1. Sc2Pt2Sn (P3m1): r2SCAN net magnetic moment per formula unit 0.00 μB
2. NaTa2Se4 (Imm2): r2SCAN net magnetic moment per formula unit 0.00 μB